compound & symmetry & theory & result \\
\hline
Pd5AgTe & P4/mmm & r²SCAN & volume of the unit cell (7 atoms) 120.2 Å³; volume per atom 17.16 Å³ \\
CdSe & P42/mnm & r2SCAN+rVV10 & volume of the unit cell (8 atoms) 238.6 Å³ \\
MnPd & P4/mmm & PBEsol & volume of the conventional unit cell (2 atoms) 27.88 Å³ \\
CsLaIr4Ge2Si2 & P4mm & r²SCAN & conventional cell volume 216.5 Å³; number of atoms in the cell 10 \\